DFT results

Ce2 H9 La2 (space group I4/mmm) by r²SCAN => energy above hull (E_hull) 0.0 meV atom⁻¹, cohesive energy (E_coh) 3.54 eV per atom, total density of states (TDOS) at EF 0.22 per eV per atom, Sommerfeld parameter γ from the bare DOS at EF 6.8 mJ/(mol K²), D_calc 5.39 g/cm^3
Al1 Au1 Y2 (space group P4/mmm) by r²SCAN => energy above hull (E_hull) 88 meV atom⁻¹, cohesive energy (E_coh) 4.45 eV per atom, total density of states (TDOS) at EF 0.64 per eV per atom, Sommerfeld parameter γ from the bare DOS at EF 6.08 mJ/(mol K²), D_calc 7.08 g/cm^3, energy of formation including the spin-orbit interaction -0.646 eV per atom